Calculations on 3C-SiC (space group F-43m) (-1% uniaxial strain along [110]) with PBE+D3 (remark: doubtful) yield a conduction-band effective mass of 0.29 m₀. Measurements on unstrained SiC (3C, F-43m) find an electron mass of 0.32 m_e (conductivity).

With DFT-r2SCAN, we obtain for InTe (space group R-3m, #166) a conduction-band effective mass of 0.16 m₀. In the lab, InTe (tetragonal, I4/mcm) shows an electron mass of 0.09 m_e.

Calculations on Ca2MoWO8 (space group I-4, #82) with DFT-PBE (remark: doubtful) yield a conduction-band effective mass of 3.72 m₀.

Calculations on wurtzite MgSe (space group P63mc, #186) (+2% biaxial strain in the (0001) plane) with DFT-PBEsol yield a conduction-band effective mass of 0.19 m₀.